DFT results

compound & space group & method & DOS at EF [per eV per atom] \\
\hline
Fe3Rh3Pt2 & Pmmm & r2SCAN meta-GGA & 0.65 \\
Sc3Bi2Sb & Immm & r2SCAN+rVV10 & 0.16 \\
tetragonal Fe₂NiAl & P4/mmm & r2SCAN meta-GGA & 0.71 \\
tetragonal VPtAl₂ & P4/mmm & r2SCAN meta-GGA & 0.39 \\
tetragonal VRhPdCu & P4mm & r2SCAN meta-GGA & 0.34 \\
tetragonal La₂AuGa₃Al₄ & P4̄m2 & r2SCAN meta-GGA & 0.23 \\
orthorhombic Ca₃Ni₂Ga₉ & Immm & r2SCAN meta-GGA & 0.35 \\
orthorhombic Gd₂Au & Pnma & r2SCAN meta-GGA & 0.74 \\
tetragonal Sr₃Au₂ & P4/mbm & r2SCAN meta-GGA & 0.75 \\
monoclinic Ca₂Pd₂Sn₃ & C2/m & r2SCAN meta-GGA & 0.41 \\
tetragonal ordered In₀.₅Ga₀.₅Sn & P4/mmm & r2SCAN meta-GGA & 0.47 \\
orthorhombic Ni₂InAs & Pbcm & r2SCAN meta-GGA & 0.55 \\
hexagonal Zr₆CoAl₂ & P6̄2m & r2SCAN meta-GGA & 0.99 \\
Ca2Pt3Al9 & Cmcm & r2SCAN meta-GGA & 0.15 \\
orthorhombic Zr₃Rh & Cmcm & r2SCAN meta-GGA & 0.98 \\
cubic YMgNiZn & F4̄3m & r2SCAN meta-GGA & 0.53 \\
rhombohedral YbHgO₂ & R3̄m & r2SCAN meta-GGA & 0.39 \\
TiPdPtCu & F-43m & r2SCAN meta-GGA & 0.58 \\
Sc2Pd4GeSi & Amm2 & r2SCAN meta-GGA & 0.39 \\
Mn2PdTe6 & P-31m & r2SCAN+rVV10 & 0.39 \\
hexagonal copper & P6/mmm & r2SCAN meta-GGA & 0.29 \\
orthorhombic LaMgGe₂ & Pnma & r2SCAN meta-GGA & 0.34 \\
Sc2CoPd & P4/mmm & r2SCAN meta-GGA & 0.48 \\
monoclinic Pu₂Br₅ & P2₁/m & r2SCAN+rVV10 & 0.86 \\
tetragonal YCuPO & P4/nmm & r2SCAN meta-GGA & 0.34 \\
cubic PdGa₂ & Fm3̄m & r2SCAN meta-GGA & 0.35 \\
orthorhombic Mo₂Ni₆Ir & Fmmm & r2SCAN meta-GGA & 0.96 \\
TlAgZrTeSeS & P21/m & r2SCAN+rVV10 & 0.038 \\
monoclinic Y₄Mg₅Co₂ & P2/m & r2SCAN meta-GGA & 0.70 \\
monoclinic Tl₂EuCl₈ & P2/c & r2SCAN+rVV10 & 0.40 \\
orthorhombic CaLaSn₂ & Amm2 & r2SCAN meta-GGA & 0.65 \\
trigonal La₂Pd₄InSn & P3̄m1 & r2SCAN meta-GGA & 0.52 \\